Simulation summary

GaAlO3 (R3m, No. 160) was studied in SevenNet-0+D3(BJ) (machine-learned potential) (remark: doubtful: it relaxed to a cell whose proportions differ from the given one's by over 8%), where its volume of the conventional unit cell (hexagonal axes) equals 146.9 Å³ and its number of formula units Z equals 3. Cu2Ag3Zn4 (C2/m, No. 12) was studied in r2SCAN meta-GGA, where its volume of the conventional unit cell (Z = 2) equals 259.7 Å³ and its volume per atom equals 14.43 Å³. Within r2SCAN meta-GGA, Cd15PdTe15 (Pmn21, No. 31) is found to have a volume of the conventional unit cell (62 atoms) of 2131 Å³. Within r²SCAN+rVV10, Sn3WO6 (C2/c, No. 15) is found to have a volume of the conventional unit cell (80 atoms) of 1299 Å³. BaLi4Sb2 (R-3m, No. 166) was studied in PBEsol+D3(BJ), where its volume of the conventional unit cell (hexagonal axes, 21 atoms) equals 475.9 Å³. fcc Ar was studied in vdW-DF3-opt2, where its volume of the conventional unit cell (4 atoms) equals 142.9 Å³. Within DFT (PBEsol), La2AuZnSi2 (P-6m2, No. 187) is found to have a volume of the conventional unit cell of 134.1 Å³ and a number of formula units Z of 1. Li6Sn2SiF18 (P3) was studied in DFT (PBEsol), where its volume of the conventional unit cell (27 atoms) equals 297.6 Å³ and its volume per atom equals 11.02 Å³. WB4 (Immm, No. 71) was studied in PET-OMat-S (machine-learned potential), where its volume of the conventional unit cell (Z = 2) equals 85.90 Å³. Hf2ZrSiO8 (I-4, No. 82) was studied in DFT (PBEsol), where its volume of the conventional unit cell (24 atoms) equals 252.5 Å³ and its volume per atom equals 10.52 Å³. Si2Te (I4/mmm, No. 139) was studied in r2SCAN meta-GGA, where its volume of the conventional unit cell equals 636.5 Å³ and its number of formula units Z equals 8. Within r2SCAN meta-GGA, OsIrB2 (Imm2, No. 44) is found to have a volume of the conventional unit cell of 83.92 Å³ and a number of formula units Z of 2. La2CuGaAl6 (P4mm, No. 99) was studied in WC, where its volume of the conventional unit cell (10 atoms) equals 196.9 Å³ and its volume per atom equals 19.69 Å³. Within SevenNet-0 (machine-learned potential), HfZr3Ni2Ga6 (R3m) is found to have a volume of the conventional unit cell (hexagonal axes) of 584.7 Å³ and a number of atoms in the cell of 36. AlScIrPt (F-43m, No. 216) was studied in PET-MAD-S 1.6 (machine-learned potential), where its volume of the conventional unit cell equals 248.6 Å³ and its number of atoms in the cell equals 16. Within r²SCAN+SOC, Cu3Si (Cmmm) is found to have a volume of the conventional unit cell (Z = 2) of 93.51 Å³.